Simulation summary

- WIn3O7 (space group P1): r²SCAN+U effective hole mass at 12 degrees from the direction perpendicular to the a–c plane 10 m0, mh at 18° to [100] 24 m0, effective mass of holes at 19° to the c-axis 27 m0
- TiVO4 (space group C2/m): r²SCAN+U hole effective mass along the b axis 2.2 m0, hole mass along the a-axis 4.9 m0
- SnGa2O4 (space group Ama2): r²SCAN hole effective mass along the b axis 1.7 m0, effective hole mass along the crystallographic c axis 2.4 m0, hole mass along the a-axis 32 m0
- KHgI3 (space group Pna21): r²SCAN+rVV10 effective hole mass along the crystallographic c axis 0.62 m0, hole mass along the a-axis 2.5 m0, hole effective mass along the b axis 2.6 m0
- AgK2CsBr4 (space group Cmcm): r²SCAN+rVV10 effective hole mass along the crystallographic c axis 1.5 m0, hole mass along the a-axis 3.0 m0, hole effective mass along the b axis 42 m0
- C12H18Cu4I4N4 (space group P-1): r²SCAN+rVV10 hole mass along the a-axis 0.68 m0
- NaMg2Se2O7H (space group Pnma): r²SCAN hole mass along the a-axis 5.3 m0, effective hole mass along the crystallographic c axis 13 m0, hole effective mass along the b axis 20 m0
- K2Ag2TiTe4 (space group C222): r²SCAN+rVV10 hole effective mass along the b axis 0.41 m0, effective hole mass along the crystallographic c axis 0.90 m0, hole mass along the a-axis 0.97 m0
- Ba2As (space group Cmc2_1): r²SCAN+rVV10 effective hole mass along the crystallographic c axis 1.2 m0, hole mass along the a-axis 2.3 m0, hole effective mass along the b axis 7.0 m0
- InHg2NaS4 (space group I-42m): r²SCAN+rVV10 basal-plane hole effective mass 0.93 m0, effective hole mass along the crystallographic c axis 0.61 m0
- C12H12N4S2 (space group P21/c): r²SCAN+rVV10 mh* (20° from a*) 2.4 m0, hole effective mass along the b axis 2.5 m0, hole mass along an axis tilted 7° from [10−1] 11 m0
- K2Mn3V2O8(CO3) (space group P63/m): r²SCAN+U basal-plane hole effective mass 3.2 m0
- Mn2CuRbCl8 (space group P-3): r²SCAN+U+rVV10 basal-plane hole effective mass 2.2 m0, effective hole mass along the crystallographic c axis 6.1 m0
- LiNpI6 (space group P-31m): r²SCAN+rVV10 basal-plane hole effective mass 2.0 m0, effective hole mass along the crystallographic c axis 13 m0
- SrGa2Te4 (space group I4/m): r²SCAN+rVV10 basal-plane hole effective mass 1.2 m0, effective hole mass along the crystallographic c axis 0.18 m0
- La2MgPdO6 (space group R-3): r²SCAN basal-plane hole effective mass 3.5 m0, effective hole mass along the crystallographic c axis 2.2 m0
- Li8PdO6 (space group R-3): r²SCAN basal-plane hole effective mass 3.5 m0, effective hole mass along the crystallographic c axis 3.4 m0
- C26H22CuN4O10 (space group P-1): r²SCAN+rVV10 mh at 2° to [100] 13 m0
- YDyRb2Te4 (space group P2/m): r²SCAN+rVV10 hole effective mass along the b axis 0.38 m0, hole mass along the a-axis 0.38 m0, mh* (⊥ ab plane) 2.6 m0
- Au3K2FrSb2 (space group R-3m): r²SCAN+rVV10 basal-plane hole effective mass 0.61 m0, effective hole mass along the crystallographic c axis 0.26 m0
- K2BaHgCl6 (space group R3): r²SCAN+rVV10 basal-plane hole effective mass 3.6 m0, effective hole mass along the crystallographic c axis 3.2 m0
- Rh2PbTl2O6 (space group C2/m): r²SCAN hole effective mass along the b axis 1.2 m0, hole mass along an axis tilted 18° from [10−1] 2.7 m0, hole mass along an axis tilted 8° from [101] 3.5 m0
- Al2WO6 (space group P-31m): r²SCAN basal-plane hole effective mass 2.8 m0, effective hole mass along the crystallographic c axis 0.40 m0
- LaSrRbBr6 (space group P-31c): r²SCAN+rVV10 basal-plane hole effective mass 15 m0, effective hole mass along the crystallographic c axis 2.1 m0
- RhFeCuS4 (space group P4_122): r²SCAN basal-plane hole effective mass 2.9 m0, effective hole mass along the crystallographic c axis 2.1 m0
- Cu2AsPO7 (space group Cm): r²SCAN mh at 2° to [100] 2.0 m0, hole effective mass at 2° from the normal to the ab plane 49 m0
- Cu2KCs3P2 (space group Pm): r²SCAN+rVV10 hole mass along an axis tilted 7° from [101] 4.8 m0, hole mass transverse to that direction 1.2 m0
- KAlF4 (potassium tetrafluoroaluminate) (space group P2_1/m): r²SCAN effective hole mass along the crystallographic c axis 3.0 m0, hole effective mass perpendicular to the bc plane 37 m0
- ZnAgKS2 (space group Cmme): r²SCAN+rVV10 hole mass along the a-axis 0.30 m0, effective hole mass along the crystallographic c axis 1.5 m0, hole effective mass along the b axis 1.9 m0
- SnAg2SrBr6 (space group R-3): r²SCAN+rVV10 basal-plane hole effective mass 2.5 m0, effective hole mass along the crystallographic c axis 3.4 m0
- BeAg3F5 (space group I4/mcm): r²SCAN basal-plane hole effective mass 1.9 m0
- C18H22I2N2O7 (space group C2): r²SCAN+rVV10 hole effective mass along the b axis 4.9 m0, effective hole mass along the crystallographic c axis 12 m0